DFT results

Within r2SCAN+rVV10, BaCu2Se2 (I4/mcm) is found to have a net moment per formula unit of 0.00 μB.

Within PBE, Cr3Fe (Fm-3m) (remark: not the ground state) is found to have a total magnetic moment of 1.93 μB per formula unit.

Within r2SCAN, TbRuO4 (P2_1/c) (remark: 4f moments left out) is found to have a net moment of 0.00 μB/formula unit.

Within r2SCAN, Y2B3C2 (Cmmm) is found to have a magnetic moment per formula unit of 0.00 μB.

Within r2SCAN, ZnBeSi2N4 (I-4) is found to have a total magnetic moment of 0.00 μB/formula unit.

Within PBE+U, Rb3Co2F7 (Fmm2) (remark: another spin order may be lower) is found to have a total spin moment per formula unit of 6.0 μB.

NbV3O8 (C222) was studied in LDA (remark: another spin order may be lower), where its total spin moment equals 3.81 μB per formula unit.

Within AM05, Th3P4-type Nd3Te4 (remark: 4f moments left out) is found to have a magnetic moment of 0.00 μB/formula unit.

Sr6Cr2Rh3O15 (R32) was studied in PBE+U (remark: another spin order may be lower), where its total magnetic moment per formula unit equals 2.99 μB.

SrAu3Ge (P4mm) was studied in r2SCAN, where its total magnetic moment per formula unit equals 0.00 μB.

Ba23HgSb8(BO3)8 (P3m1) was studied in HSEsol, where its total magnetic moment equals 0.00 μB/formula unit.

KLiLaTaO5 (P4/nmm) was studied in r2SCAN, where its net moment per formula unit equals 0.00 μB.